[r2SCAN meta-GGA] Hf5Ga3 [P63/mcm]: unit-cell volume (16 atoms) = 310.6 Å³
[GGA-PBE] NbP (niobium phosphide) [P63/mmc]: volume of the unit cell (4 atoms) = 63.78 Å³
[GGA-PBEsol] Mg6SSe2Te3 [Pm]: cell volume V = 345.4 Å³, number of formula units Z = 1
[r2SCAN meta-GGA] Ir5Mn3 [Cmmm]: unit cell volume = 220.5 Å³, number of formula units Z = 2
[optPBE-vdW] LuNiGa [P-6m2]: unit cell volume = 53.60 Å³, number of formula units Z = 1, volume per atom = 17.87 Å³
[r2SCAN+U+rVV10] (NH4)2CrF5 [Pnma]: unit cell volume (64 atoms) = 505.6 Å³
[r2SCAN meta-GGA] SSbTh [P4/nmm]: volume of the unit cell (6 atoms) = 151.4 Å³, volume per atom = 25.23 Å³
[PBE+U] MnO3Tl [P63cm]: unit cell volume = 391.5 Å³, number of atoms in the cell = 30, volume per atom = 13.05 Å³
[HSEsol] Na2GaAlSe4 [I-42m]: unit cell volume = 357.4 Å³, number of formula units Z = 2, volume per atom = 22.34 Å³
[GGA-PBEsol] rock-salt scandium arsenide [Fm-3m]: cell volume V = 158.4 Å³, number of formula units Z = 4, volume per atom = 19.80 Å³
[MACE-MPA-0 (machine-learned potential)] OSe4Sn5 [I4/mmm]: volume of the unit cell = 517.2 Å³, number of atoms in the cell = 20, volume per atom = 25.86 Å³
[GGA-PBE] Na2ZrSe3 [P63/mcm]: cell volume (Z = 2) = 300.8 Å³, volume per atom = 25.07 Å³
[PBE+D3(BJ)] ZrW3S8 [Pmm2]: unit-cell volume (Z = 1) = 219.0 Å³
[r2SCAN meta-GGA] Ca2MgTl3 [P4/mmm]: volume of the unit cell (Z = 1) = 161.0 Å³
[r2SCAN meta-GGA] Al19Ir8Li9 [P-31m]: unit cell volume (Z = 1) = 493.2 Å³
[BLYP] θ-copper dialuminide: conventional cell volume = 187.4 Å³, number of formula units Z = 4